crystal, symmetry, system, theory, remark, result
Tl2Te3, No. 9, neutral Tl vacancy, r2SCAN+rVV10, -, change in total supercell magnetisation on introducing a vacancy 0.00 μ_B
MnBe3, No. 115, -, PBEsol+DMFT at 600 K with a fixed double counting, -, "percentage of magnetic-ion-derived states at the poorer edge of the DMFT gap E_g, reported as 0 if E_g is zero or set by a wide band 0.00 %; average long-lived magnetic moment of the Mn atoms from DMFT 1.39 μ_B"
Ca2Pt4Zn3Ga, P-4m2, -, r2SCAN meta-GGA, -, shear modulus of elasticity 25.6 GPa; elastic modulus 71.3 GPa; Poisson's ratio (μ) 0.39; crystallographic density D_x 10.1 g/cm^3; bulk modulus B 107 GPa; universal elastic anisotropy (A_U) 0.28
ordered Mg2.5Zn0.5N2, No. 59, -, r2SCAN meta-GGA, -, highest lattice vibrational frequency 686 cm-1; highest longitudinal-optic mode frequency at the Brillouin zone centre 686 cm-1; average phonon wavenumber 368 cm-1; θ_D (from mean phonon frequency) 707 K; largest gap in the vibrational density of states (VDOS) 0 cm-1; energy of zero-point lattice vibrations 68.5 meV/atom
BaGdNiFeO5, P4mm, -, r2SCAN+U, -, average net Bader charge per Ba atom 1.56 e; average net Bader charge per Gd atom 2.16 e; average net Bader charge per Ni atom 1.23 e; average net Bader charge per Fe atom 1.78 e; average net Bader charge per O atom -1.35 e
Y3PdAl3Si2, No. 189, -, r2SCAN meta-GGA, -, "ħω_p,a 3.3 eV; ω_p (E ∥ c) 2.7 eV"
Sr7Mn4O15, No. 14, -, r2SCAN+U, -, m_e* 6.30 m_e
HfO2, No. 29, pair made of a F-for-O substitution and an O self-interstitial, PBE0, the host may rearrange around F_O–O_i(+1); F_O–O_i(-1) has rearranged away from the named sites, trap level E_t − E_v (+/-) 2.28 eV
Sr6Sb2AsBr3, No. 12, -, r2SCAN+D3(BJ), doubtful: it includes the strain energy of another functional's geometry, mixing enthalpy with respect to R-3m Sr2SbBr and R-3m Sr2AsBr 3.932 meV/atom
Cu2MgSiSe3S, Cm, "Li on Mg's site, in the growth that favours it most", r2SCAN with HSE06 band edges, -, formation energy with the Fermi level at midgap -0.27 eV
Amm2 SrNb6O16(010) on P4/nmm SnO(001), -, -, r2SCAN+rVV10, -, work of separation W_sep 0.485 J m⁻²; shortest interfacial contact distance 2.17 Å; interface dipole potential step ΔV 1.24 eV
NixMg1−xAu2F8 (x = 0.7), No. 14, random alloy, r2SCAN+U, -, mean absolute spin magnetic moment within Ni atomic spheres 1.74 μ_B
Rb2TlTeS, P21/m, -, r2SCAN+rVV10, -, fraction of daylight transmitted by a 10-nm-thick film 79 %; hyperbolic window width 1.46 eV; average interband dielectric loss factor ε″ over the 800–2500 nm band 0.48
MnZn8, No. 139, -, r2SCAN meta-GGA, -, crystallographic density D_x 7.58 g/cm^3
Li(N2H4)(BH4), No. 9, -, r2SCAN+rVV10, -, C46 1.2 GPa
N, No. 15, -, BEEF-vdW, doubtful, direction-averaged hole mass m_h (harmonic mean) 5.201 m_e
Ba3Y4Te8, No. 12, -, r2SCAN+rVV10, -, barium 5d density of states at the Fermi energy per eV per barium atom 0.30; yttrium 4d density of states at the Fermi energy per eV per yttrium atom 0.80; tellurium 5s density of states at the Fermi energy per eV per tellurium atom 0.003; tellurium 5p density of states at the Fermi energy per eV per tellurium atom 0.046
RbMn3FeO8, No. 8, -, r2SCAN+U, -, m_e* 6.00 m_e
HfCo5Al4, No. 123, -, r2SCAN meta-GGA, -, average net Bader charge per Hf atom 1.33 e; average net Bader charge per Co atom -1.77 e; average net Bader charge per Al atom 1.88 e
Nb3In, Pm-3n, "Pd substituting for In, 1 in 8", r2SCAN+rVV10, doubtful, ΔE_sub -0.37 eV
Sc2Au, No. 62, -, r2SCAN meta-GGA, -, D(E_F) 0.57 per eV per atom
Rb2PuSnSe4, No. 10, -, r2SCAN+rVV10, -, ΔE_hull 45 meV/atom; E_coh 3.78 eV atom⁻¹; crystallographic density D_x 5.65 g/cm^3; DFT+SOC formation energy -1.322 eV atom⁻¹
GdCr2Al20, No. 227, -, r2SCAN meta-GGA, -, gadolinium 5d density of states at the Fermi energy per eV per gadolinium atom 0.53; gadolinium 4f density of states at the Fermi energy per eV per gadolinium atom 0.14; chromium 3d density of states at the Fermi energy per eV per chromium atom 0.90; aluminum 3p density of states at the Fermi energy per eV per aluminum atom 0.22
FeMo3S4, No. 2, -, r2SCAN + SOC, -, orbital magnetic moment of iron with spins along [0.25 0.49 1] 0.058 μ_B; orbital magnetic moment of iron with spins along [1 −0.05 −0.17] 0.054 μ_B